Computed values

r²SCAN with HSE06 band edges gives a Ti interstitial (Ti$_{i}$) in orthorhombic BaTiO$_3$ (remark: further charges may be stable; By its imaginary polar vibration the perfect crystal would distort at 0 K, and these numbers are for the undistorted form) a transition level above valence band (+4/+3) of 2.37 eV and a transition level above valence band (+3/+2) of 3.67 eV.